Simulation summary

Cd4ZnS5 in R3m by r²SCAN (remark: signs depend on the cell's orientation) → Pockels coefficient (r33) -3.69 pm/V, Pockels coefficient (r22) 2.51 pm/V, Pockels coefficient (r51) 1.70 pm/V, Pockels coefficient (r13) 1.51 pm/V